We ran r²SCAN on the (001) surface of γ-P3N5 (Imm2) (remark: may be polar) and found that its surface formation energy is 1.82 J/m².
We ran r²SCAN+D3 on germanium-silicon-arsenic-selenium glass (11.5 at.% Ge, 10 at.% Si, 24 at.% As and 54.5 at.% Se) (remark: a learned potential made the glass) and found that its E_form is -0.162 eV atom⁻¹.
When a NaCl-type TbAs (100)/tetragonal LaOBr (001) stack is calculated with r²SCAN+rVV10 with HSE06 band edges (remark: this method failed a lab check: a barrier's change between two metals on one substrate; 4f levels left out), the n-SBH is 1.23 eV and the p-SBH is 3.79 eV.
We ran r²SCAN on LaAu8Al4 (I4/mmm) and found that its CIELAB lightness L* is 85, its CIELAB a* (+ red, − green) is 0.00, its CIE 1976 b* coordinate is 9 and its C*ab is 9.
We ran RPBE on the (001) surface of ScTiCo2Si2 (P21/m) (remark: on (001), next to Co, Sc and Si) and found that its dissociation barrier of adsorbed N2 (RPBE) is 0.91 eV, its N2 dissociation TS energy (RPBE) is 0.02 eV and its RPBE energy of N2 fragments coadsorbed on neighboring sites is -0.24 eV.
We ran r²SCAN+rVV10 on PbRuF7 (P-1) and found that its main component Vzz of the EFG tensor at Pb is -24.2 ×10²¹ V/m², its EFG asymmetry parameter η at the Pb site is 0.98, its main component Vzz of the EFG tensor at Ru is 1.26 ×10²¹ V/m², its EFG asymmetry parameter η at the Ru site is 0.14, its magnitude of the Ru quadrupole coupling constant is 14.0 MHz and its highest ν_NQR(Ru) is 4.18 MHz.
We ran r²SCAN on the (101) surface of GdZnAsO (P4/nmm) (outermost layer Gd, subsurface ZnO) and found that its height of occupied surface states above the valence-band maximum (VBM) is 0.12 eV and its directionally averaged tensile surface stress is 0.5 N/m.
When electron carriers in LaMg3As3 (P63/mmc) is calculated with r²SCAN+SOC (remark: The undoped crystal's own electrons and holes change the coefficient by 10 μV/K or more up to 10¹⁸ per cm³ at 900 K, and the second set's often at heavier doping and lower temperature too. Those values hang on the gap, and on giving electrons and holes the same relaxation time. r2SCAN usually makes a gap too narrow. HSE06 gives these bands a gap of 1.20 eV), the 300 K Seebeck coefficient when doped to 1e+18 carriers per cubic centimeter is -538 μV/K, the 300 K Seebeck coefficient when doped to 1e+19 carriers per cubic centimeter is -341 μV/K, the 300 K Seebeck coefficient when doped to 1e+20 carriers per cubic centimeter is -161 μV/K and the 300 K Seebeck coefficient when doped to 1e+21 carriers per cubic centimeter is -43 μV/K.
We ran r²SCAN on Zn4Ga (C2/m) and found that its ⟨q_Bader⟩(Zn) is 0.02 e and its ⟨q_Bader⟩(Ga) is -0.09 e.
We ran r²SCAN+rVV10 on Cs2OsI2Cl4 (I4/mmm) and found that its magnetization M is 0.00 μB per atom.
When Zr4Ta2Al3C3 (C2/c) is calculated with r²SCAN, the ⟨q_Bader⟩(Zr) is 1.56 e, the ⟨q_Bader⟩(Ta) is 1.09 e, the ⟨q_Bader⟩(Al) is -0.72 e and the ⟨q_Bader⟩(C) is -2.09 e.
We ran r²SCAN on Ca2Ru2Ge2C (C2/m) and found that its shear modulus is 53.2 GPa, its Young's modulus of elasticity is 133 GPa, its Poisson ratio (ν) is 0.25, its density is 5.76 g cm⁻³, its bulk modulus is 87.5 GPa and its universal anisotropic index is 0.37.
When Pt2Ti4N3 (P-3m1) is calculated with r²SCAN, the magnetization M is 0.00 μB per atom.
We ran r²SCAN on Cu2HgGeSe2S2 (Fmm2) and found that its me* is 0.10 m₀.
When Ta2Nb6W (P-1) is calculated with r²SCAN, the DOS(EF) (with SOC) is 1.18 per eV per atom and the E_coh (SOC) is 6.75 eV atom⁻¹.
We ran GGA-PBEsol on In3PAsSb (P3m1) and found that its elastic constant C44 is 21.78 GPa, its VRH Poisson's ratio is 0.300, its HV (empirical estimate) is 3.677 GPa, its polycrystalline P-wave velocity is 3.973 km s⁻¹, its speed of sound (shear waves, polycrystal) is 2.122 km s⁻¹ and its Debye temperature from elastic wave velocities is 229.0 K.